Calculated properties

formula & symmetry & functional & net moment per formula unit [μB] \\
\hline
orthorhombic Mg3CrN4 & Pmn21 & r²SCAN & 0.00 \\